DFT results

[HSE06] Mg2O4Pt in Cmmm: ΔH_f = -1.90 eV atom⁻¹